First-principles data

* TaNbNi4Cu2 (space group Pmm2): DFT-r2SCAN volume of the conventional unit cell 98.98 Å³, number of formula units Z 1, volume per atom 12.37 Å³
* Cs4Sn2Br3ClI4 (space group C2/m): PET-OMAD-S+D3(BJ) (machine-learned potential) volume of the conventional unit cell 1153 Å³, number of atoms in the cell 28
* Sc15Ti16N32 (space group P-4m2): DFT-r2SCAN volume of the conventional unit cell (Z = 1) 655.8 Å³
* YRh2Zn3 (space group Pma2): DFT-PBEsol volume of the conventional unit cell 582.8 Å³, number of atoms in the cell 36, volume per atom 16.19 Å³
* NiAgBi4 (space group P4/mmm): DFT-r2SCAN volume of the conventional unit cell (Z = 1) 160.2 Å³
* RbDyO2 (space group R-3m): PET-OMat-S (machine-learned potential) volume of the conventional unit cell (hexagonal axes) 210.1 Å³, number of atoms in the cell 12
* HfZr2Pt3Ni3Zn3 (space group Imm2): PET-OMat-S (machine-learned potential) volume of the conventional unit cell (Z = 2) 373.5 Å³, volume per atom 15.56 Å³
* Co10CuPd (space group P-6m2): MACE-MPA-0 (machine-learned potential) volume of the conventional unit cell (Z = 1) 137.7 Å³, volume per atom 11.47 Å³
* GeC (space group R-3m): GFN1-xTB (tight binding) volume of the conventional unit cell (hexagonal axes, Z = 6) 155.0 Å³, volume per atom 12.92 Å³
* CaYRh2 (space group P4/mmm): PET-OMat-S (machine-learned potential) volume of the conventional unit cell (4 atoms) 81.05 Å³
* CsGeSe3 (space group P-1): DFT-r2SCAN volume of the conventional unit cell 345.1 Å³, number of formula units Z 2
* Mg4ZnSTe2Se2 (space group P1): DFT-HSE06 volume of the conventional unit cell 273.9 Å³, number of formula units Z 1, volume per atom 27.39 Å³
* Lu3Si7 (space group Cmmm): MACE-MPA-0 (machine-learned potential) volume of the conventional unit cell (Z = 2) 354.0 Å³
* Hf2CuGa3 (space group P3m1): DFT-r2SCAN volume of the conventional unit cell 98.28 Å³, number of atoms in the cell 6
* RuNiAl2 (space group Fm-3m): DFT-PBE volume of the conventional unit cell (16 atoms) 205.1 Å³
* Ag2Sn3Pb (space group Pn-3m): DFT-r2SCAN volume of the conventional unit cell (12 atoms) 314.7 Å³